Formula; Symmetry; Theory; Remark; Result
Cm4Zr3TiO14; R-3m, #166; r²SCAN; -; volume of the unit cell (hexagonal axes, 66 atoms) 889.0 Å³
Zn6Cu6Mg; Immm, #71; r²SCAN; -; volume of the unit cell (26 atoms) 350.7 Å³
HClP7F35; Amm2, #38; r2SCAN+rVV10; -; volume of the unit cell (Z = 2) 1192 Å³
Ge2GaSbTe5; Cm, #8; r²SCAN; -; "volume of the unit cell 566.7 Å³; number of formula units Z 2"
Ag3K3As2; R-3m, #166; vdW-DF3-opt2; -; "volume of the unit cell (hexagonal axes) 650.5 Å³; number of formula units Z 3"
monoclinic Ga2S3; Cc; PET-OMat-S (machine-learned potential); -; "volume of the unit cell 453.3 Å³; number of formula units Z 4"
Hf2PbSrO6; Amm2, #38; PBEsol; -; "volume of the unit cell (Z = 2) 275.6 Å³; volume per atom 13.78 Å³"
Fe2Co2Si; R-3m; r²SCAN; -; volume of the unit cell (hexagonal axes, Z = 3) 165.6 Å³
Fe5Ni6Cu; Cmmm; r²SCAN; -; "volume of the unit cell 268.3 Å³; number of atoms in the cell 24"
Ge; C2/m, #12; r2SCAN+rVV10; -; "volume of the unit cell 2748 Å³; number of atoms in the cell 120; volume per atom 22.90 Å³"
YLaO3; R3c, #161; r²SCAN; -; "volume of the unit cell (hexagonal axes) 472.2 Å³; number of formula units Z 6"
Sn2SiGeS8; Pmmm, #47; SevenNet-0 (machine-learned potential); doubtful: it relaxed to a cell whose proportions differ from the given one's by over 8%; "volume of the unit cell 284.5 Å³; number of formula units Z 1"
HfTiGe4; Amm2; r²SCAN; -; "volume of the unit cell 203.1 Å³; number of formula units Z 2; volume per atom 16.92 Å³"
Sn2Ni; Fm-3m, #225; r2SCAN-L; -; "volume of the unit cell 245.0 Å³; number of atoms in the cell 12"
HfN; P63/mmc, #194; PBEsol; -; "volume of the unit cell 45.52 Å³; number of formula units Z 2; volume per atom 11.38 Å³"
KAsO3; P212121, #19; r²SCAN; -; volume of the unit cell (Z = 4) 351.4 Å³